DFT results

1. LaRhIn<sub>2</sub> in Cmcm, orthorhombic, (010) surface plane, La-terminated, with 2 In beneath: DFT (r2SCAN) outer atoms move out from slab middle (La) -0.25 Å